Calculated properties

Within B3LYP, α-cadmium phosphide (P42/nmc) is found to have a calculated energy band gap of 0.79 eV. When it is measured, the band gap is 0.55 eV (tetragonal).
Within r²SCAN + spin-orbit coupling, holes in SrGeSe2 (Pmc21) (remark: The undoped crystal's own electrons and holes change the coefficient by 10 μV/K or more up to 10¹⁸ per cm³ at 900 K, and the second set's often at heavier doping and lower temperature too. Those values hang on the gap, and on giving electrons and holes the same relaxation time. r2SCAN usually makes a gap too narrow. HSE06 gives these bands a gap of 1.07 eV) is found to have a Seebeck coefficient S at T = 900 K and doping concentration 1e+18 cm⁻³ of 485 μV/K, a Seebeck coefficient S at T = 900 K and doping concentration 1e+19 cm⁻³ of 500 μV/K, a Seebeck coefficient S at T = 900 K and doping concentration 1e+20 cm⁻³ of 311 μV/K and a Seebeck coefficient S at T = 900 K and doping concentration 1e+21 cm⁻³ of 148 μV/K.